Formula	Space group	System	Theory	Remark	Enthalpy of formation [eV atom⁻¹]	measured
ilmenite-type MgGeO3	R-3	-	DFT (PBEsol)	-	-2.22	MgGeO3 (phase not stated): formation enthalpy = -1208.3 kJ/mol (298 K)
Sc$_4$InS$_2$	#63	-	r2SCAN meta-GGA	-	-1.42	-
EuSe$_2$	#140	-	revPBE+D3	-	-1.45	-
Sr$_2$MgGeP$_3$	#14	no spin	r2SCAN meta-GGA	-	-1.01	-
Cs$_2$MgSi	#63	-	PBEsol+D3	-	0.02	-
Ca$_2$Rh$_3$PdSn$_4$	#115	-	r2SCAN meta-GGA	-	-0.65	-
BaZrO$_3$	#167	-	TM	-	-3.45	BaZrO3 (Pm-3m): formation enthalpy = -1779.5 kJ/mol (298 K)
K$_2$ReH$_9$	#189	-	r2SCAN meta-GGA	-	-0.33	-
Ti4Co3Rh	R-3m	-	r2SCAN meta-GGA	-	-0.51	-
Li$_2$HgSiO$_4$	#121	-	r2SCAN meta-GGA	-	-2.13	-
La$_3$Mg$_7$Ag$_4$	#12	-	r2SCAN meta-GGA	-	-0.21	-
V2AuN	R-3m	-	r2SCAN meta-GGA	-	-0.75	-
Ti$_2$Co$_3$Ga	#164	-	r2SCAN meta-GGA	-	-0.47	-
CrZrCN	#160	-	PET-OMat-S (machine-learned potential)	not the ground state	-0.72	-
monoclinic K$_3$Fe(CN)$_6$	-	-	r2SCAN meta-GGA	-	-0.18	K3Fe(CN)6 (phase not stated): formation enthalpy = -249.8 kJ/mol, or -0.1618 eV/atom (298 K)
VBrF$_2$	#123	-	r2SCAN+U	-	-2.38	-
SnSTe	F-43m	-	TM	-	-0.34	-
BaMnTaO5	P4/mmm	-	r2SCAN+U	-	-2.71	-
C$_9$H$_{12}$N$_2$O$_3$	#2	-	r2SCAN+rVV10	-	-0.28	-
Mg$_2$Hg$_2$ZnTe$_5$	#160	R3m order with 12% unlike pairs	r2SCAN meta-GGA	-	-0.59	-
WFe$_3$Si$_2$	#123	-	r2SCAN meta-GGA	-	-0.11	-
Nb2SeS3	P-3m1	-	rev-vdW-DF2	doubtful: it includes the strain energy of another functional's geometry	-1.10	-
CdCu$_4$O$_5$	#139	-	SevenNet-0 (machine-learned potential)	-	-0.51	-
Sn2STe3	Cm	-	rVV10	-	-0.10	-
SrLu2S2H4	I4/mmm	-	PBEsol+D3(BJ)+SOC	-	-1.28	-
CdHf(PO4)2	C2/m	-	r2SCAN meta-GGA	-	-2.65	-
Re$_4$S$_5$Se$_3$	#8	-	r2SCAN+D3(BJ)	-	-0.42	-
WAu$_4$	#139	-	SevenNet-l3i5 (machine-learned potential)	doubtful: it relaxed to a cell whose proportions differ from the given one's by over 8%	0.27	-
MnInGe	#107	-	SCAN+rVV10	-	0.13	-
Cs2LuScS4	R-3m	-	HSE06 hybrid DFT	-	-1.94	-
Y$_8$GeSe$_3$S$_4$	#166	-	r2SCAN meta-GGA	-	-2.06	-
Sc$_5$TiAg$_4$	#123	-	r2SCAN meta-GGA	-	-0.19	-